[HSE06] Sr2BiSbO6 (C2/m, monoclinic): unit-cell volume = 294.1 Å³, number of atoms in the cell = 20, volume per atom = 14.70 Å³
[PBEsol] InSbTe4 (C2/m, monoclinic): unit-cell volume = 360.6 Å³, number of formula units Z = 2
[r2SCAN] YRh3Ga2 (Imma, orthorhombic): unit-cell volume = 403.0 Å³, number of atoms in the cell = 24
[rev-vdW-DF2] PbTe2 (Pa-3, cubic): unit-cell volume (Z = 4) = 474.9 Å³